Computed values

Task: estimate the r²SCAN result for Au1 In3 O6 (space group P-1, no. 2).
Answer: calculated smallest direct gap including spin–orbit coupling (SOC) 1.97 eV

Q: What does r2SCAN+rVV10 give for C4H11B10ClNO3Re (space group P1, no. 1)?
A: The calculated smallest direct gap including spin–orbit coupling (SOC) is 2.78 eV.

Task: estimate the r2SCAN+rVV10 result for RbSrBiBr6 (space group P-31c).
Answer: calculated smallest direct gap including spin–orbit coupling (SOC) 3.02 eV

Q: What does r2SCAN+rVV10 give for Cl1 Ge1 Te1 (space group P-1, no. 2)?
A: The calculated smallest direct gap including spin–orbit coupling (SOC) is 0.68 eV.

Q: What does r²SCAN give for Ba2Ag5BiS6 (space group C2/m)?
A: The calculated smallest direct gap including spin–orbit coupling (SOC) is 1.11 eV.